[PBEsol] LaAuGa (P6_3/mmc): lowest optical phonon at the zone centre (negative if imaginary) = 56.89 cm⁻¹
[PET-OMat-S (machine-learned potential)] Zr2AuCu (P4/mmm) (remark: doubtful: it relaxed to a cell whose proportions differ from the given one's by over 8%): lowest optical phonon at the zone centre (negative if imaginary) = 76.98 cm⁻¹